{"formula": "Mg₂ZrPt₃ intermetallic", "sg": "P4/mmm", "xc": "DFT (r2SCAN)", "Fermi-level DOS projected onto Zr 4d orbitals (per eV per Zr atom)": 0.83, "Fermi-level DOS projected onto Pt 5d orbitals (per eV per Pt atom)": 0.21}
{"formula": "Mg₈NiGa₂ intermetallic", "sg": "C2/m", "xc": "DFT (r2SCAN)", "Fermi-level DOS projected onto Ni 3d orbitals (per eV per Ni atom)": 0.31, "Fermi-level DOS projected onto Ga 4s orbitals (per eV per Ga atom)": 0.045, "Fermi-level DOS projected onto Ga 4p orbitals (per eV per Ga atom)": 0.60}
{"formula": "YMg14Bi", "sg": "Amm2", "xc": "DFT (r2SCAN)", "Fermi-level DOS projected onto Y 4d orbitals (per eV per Y atom)": 1.22, "Fermi-level DOS projected onto Bi 6s orbitals (per eV per Bi atom)": 0.013, "Fermi-level DOS projected onto Bi 6p orbitals (per eV per Bi atom)": 0.20}
{"formula": "barium nickel indium phosphide BaNi₅InP₂", "sg": "P4/mmm", "xc": "DFT (r2SCAN)", "Fermi-level DOS projected onto Ba 5d orbitals (per eV per Ba atom)": 0.35, "Fermi-level DOS projected onto Ni 3d orbitals (per eV per Ni atom)": 0.67, "Fermi-level DOS projected onto In 5s orbitals (per eV per In atom)": 0.12, "Fermi-level DOS projected onto In 5p orbitals (per eV per In atom)": 0.19, "Fermi-level DOS projected onto P 3p orbitals (per eV per P atom)": 0.43}
{"formula": "ScIrCuIn intermetallic", "sg": "F4̄3m", "xc": "DFT (r2SCAN)", "Fermi-level DOS projected onto Sc 3d orbitals (per eV per Sc atom)": 0.64, "Fermi-level DOS projected onto Ir 5d orbitals (per eV per Ir atom)": 0.62, "Fermi-level DOS projected onto Cu 3d orbitals (per eV per Cu atom)": 0.14, "Fermi-level DOS projected onto In 5s orbitals (per eV per In atom)": 0.061, "Fermi-level DOS projected onto In 5p orbitals (per eV per In atom)": 0.50}
{"formula": "HfZrTiPd₄As₄", "sg": "Pm", "xc": "DFT (r2SCAN)", "Fermi-level DOS projected onto Hf 5d orbitals (per eV per Hf atom)": 0.15, "Fermi-level DOS projected onto Zr 4d orbitals (per eV per Zr atom)": 0.12, "Fermi-level DOS projected onto Ti 3d orbitals (per eV per Ti atom)": 0.35, "Fermi-level DOS projected onto Pd 4d orbitals (per eV per Pd atom)": 0.056, "Fermi-level DOS projected onto As 4s orbitals (per eV per As atom)": 0.003, "Fermi-level DOS projected onto As 4p orbitals (per eV per As atom)": 0.059}
{"formula": "thallium chromium selenide TlCr₂Se₄", "sg": "P2/m", "xc": "r2SCAN+rVV10", "Fermi-level DOS projected onto Tl 6s orbitals (per eV per Tl atom)": 0.10, "Fermi-level DOS projected onto Tl 6p orbitals (per eV per Tl atom)": 0.032, "Fermi-level DOS projected onto Cr 3d orbitals (per eV per Cr atom)": 0.25, "Fermi-level DOS projected onto Se 4p orbitals (per eV per Se atom)": 0.38}
{"formula": "V₆MnFe₅ intermetallic", "sg": "Immm", "xc": "DFT (r2SCAN)", "Fermi-level DOS projected onto V 3d orbitals (per eV per V atom)": 0.68, "Fermi-level DOS projected onto Mn 3d orbitals (per eV per Mn atom)": 0.29, "Fermi-level DOS projected onto Fe 3d orbitals (per eV per Fe atom)": 0.44}
{"formula": "Mg₂Pt₂In intermetallic", "sg": "P4/mbm", "xc": "DFT (r2SCAN)", "Fermi-level DOS projected onto Pt 5d orbitals (per eV per Pt atom)": 0.14, "Fermi-level DOS projected onto In 5s orbitals (per eV per In atom)": 0.058, "Fermi-level DOS projected onto In 5p orbitals (per eV per In atom)": 0.39}
{"formula": "GdCr2Si2", "sg": "I4/mmm", "xc": "DFT (r2SCAN)", "Fermi-level DOS projected onto Gd 5d orbitals (per eV per Gd atom)": 0.49, "Fermi-level DOS projected onto Gd 4f orbitals (per eV per Gd atom)": 0.036, "Fermi-level DOS projected onto Cr 3d orbitals (per eV per Cr atom)": 0.56, "Fermi-level DOS projected onto Si 3p orbitals (per eV per Si atom)": 0.21}
{"formula": "VPd₆Au intermetallic", "sg": "P4/mmm", "xc": "DFT (r2SCAN)", "Fermi-level DOS projected onto V 3d orbitals (per eV per V atom)": 1.53, "Fermi-level DOS projected onto Pd 4d orbitals (per eV per Pd atom)": 0.90, "Fermi-level DOS projected onto Au 5d orbitals (per eV per Au atom)": 0.32}
{"formula": "BaIn₂Sn₂ intermetallic", "sg": "I4/mmm", "xc": "DFT (r2SCAN)", "Fermi-level DOS projected onto Ba 5d orbitals (per eV per Ba atom)": 0.33, "Fermi-level DOS projected onto In 5s orbitals (per eV per In atom)": 0.15, "Fermi-level DOS projected onto In 5p orbitals (per eV per In atom)": 0.20, "Fermi-level DOS projected onto Sn 5s orbitals (per eV per Sn atom)": 0.088, "Fermi-level DOS projected onto Sn 5p orbitals (per eV per Sn atom)": 0.38}
{"formula": "iridium chromium germanide Ir₂CrGe", "sg": "I4/mmm", "xc": "DFT (r2SCAN)", "Fermi-level DOS projected onto Ir 5d orbitals (per eV per Ir atom)": 0.27, "Fermi-level DOS projected onto Cr 3d orbitals (per eV per Cr atom)": 0.45, "Fermi-level DOS projected onto Ge 4s orbitals (per eV per Ge atom)": 0.006, "Fermi-level DOS projected onto Ge 4p orbitals (per eV per Ge atom)": 0.082}
{"formula": "nickel aluminum antimonide Ni₉AlSb₂", "sg": "P4/mmm", "xc": "DFT (r2SCAN)", "Fermi-level DOS projected onto Ni 3d orbitals (per eV per Ni atom)": 0.41, "Fermi-level DOS projected onto Al 3p orbitals (per eV per Al atom)": 0.090, "Fermi-level DOS projected onto Sb 5s orbitals (per eV per Sb atom)": 0.007, "Fermi-level DOS projected onto Sb 5p orbitals (per eV per Sb atom)": 0.26}
{"formula": "Am₂O₂At", "sg": "C2/m", "xc": "DFT (r2SCAN)", "Fermi-level DOS projected onto Am 6d orbitals (per eV per Am atom)": 0.047, "Fermi-level DOS projected onto Am 5f orbitals (per eV per Am atom)": 0.88, "Fermi-level DOS projected onto O 2p orbitals (per eV per O atom)": 0.066, "Fermi-level DOS projected onto At 6p orbitals (per eV per At atom)": 0.030}
{"formula": "In₆Al₇ intermetallic", "sg": "R3̄m", "xc": "DFT (r2SCAN)", "Fermi-level DOS projected onto In 5s orbitals (per eV per In atom)": 0.13, "Fermi-level DOS projected onto In 5p orbitals (per eV per In atom)": 0.26, "Fermi-level DOS projected onto Al 3p orbitals (per eV per Al atom)": 0.24}
{"formula": "Fe₃Pt₁₂Al intermetallic", "sg": "P4/mmm", "xc": "DFT (r2SCAN)", "Fermi-level DOS projected onto Fe 3d orbitals (per eV per Fe atom)": 0.33, "Fermi-level DOS projected onto Pt 5d orbitals (per eV per Pt atom)": 0.76, "Fermi-level DOS projected onto Al 3p orbitals (per eV per Al atom)": 0.10}
{"formula": "BaAg₂ZnAl intermetallic", "sg": "Imm2", "xc": "DFT (r2SCAN)", "Fermi-level DOS projected onto Ba 5d orbitals (per eV per Ba atom)": 0.55, "Fermi-level DOS projected onto Ag 4d orbitals (per eV per Ag atom)": 0.054, "Fermi-level DOS projected onto Zn 3d orbitals (per eV per Zn atom)": 0.009, "Fermi-level DOS projected onto Al 3p orbitals (per eV per Al atom)": 1.03}
{"formula": "lithium protactinium plutonium sulfide Li₃PaPu₂S₆", "sg": "C2/m", "xc": "DFT (r2SCAN)", "Fermi-level DOS projected onto Pa 6d orbitals (per eV per Pa atom)": 0.24, "Fermi-level DOS projected onto Pa 5f orbitals (per eV per Pa atom)": 0.75, "Fermi-level DOS projected onto Pu 6d orbitals (per eV per Pu atom)": 0.17, "Fermi-level DOS projected onto Pu 5f orbitals (per eV per Pu atom)": 2.26, "Fermi-level DOS projected onto S 3p orbitals (per eV per S atom)": 0.025}
{"formula": "Sc₄HfRu₅ intermetallic", "sg": "P4/mmm", "xc": "DFT (r2SCAN)", "Fermi-level DOS projected onto Sc 3d orbitals (per eV per Sc atom)": 0.40, "Fermi-level DOS projected onto Hf 5d orbitals (per eV per Hf atom)": 0.39, "Fermi-level DOS projected onto Ru 4d orbitals (per eV per Ru atom)": 0.52}
{"formula": "BaSr₂Cu intermetallic", "sg": "Pnna", "xc": "DFT (r2SCAN)", "Fermi-level DOS projected onto Ba 5d orbitals (per eV per Ba atom)": 1.22, "Fermi-level DOS projected onto Sr 4d orbitals (per eV per Sr atom)": 0.74, "Fermi-level DOS projected onto Cu 3d orbitals (per eV per Cu atom)": 0.033}
{"formula": "silver rhenium bromide AgReBr₆", "sg": "R3̄", "xc": "r2SCAN+rVV10", "Fermi-level DOS projected onto Ag 4d orbitals (per eV per Ag atom)": 0.23, "Fermi-level DOS projected onto Re 5d orbitals (per eV per Re atom)": 1.17, "Fermi-level DOS projected onto Br 4p orbitals (per eV per Br atom)": 0.33}
{"formula": "YPtP", "sg": "P-6m2", "xc": "DFT (r2SCAN)", "Fermi-level DOS projected onto Y 4d orbitals (per eV per Y atom)": 0.54, "Fermi-level DOS projected onto Pt 5d orbitals (per eV per Pt atom)": 0.17, "Fermi-level DOS projected onto P 3p orbitals (per eV per P atom)": 0.18}
{"formula": "scandium rhodium germanide ScRh₄Ge₆", "sg": "I4̄2m", "xc": "DFT (r2SCAN)", "Fermi-level DOS projected onto Sc 3d orbitals (per eV per Sc atom)": 0.91, "Fermi-level DOS projected onto Rh 4d orbitals (per eV per Rh atom)": 0.41, "Fermi-level DOS projected onto Ge 4s orbitals (per eV per Ge atom)": 0.036, "Fermi-level DOS projected onto Ge 4p orbitals (per eV per Ge atom)": 0.26}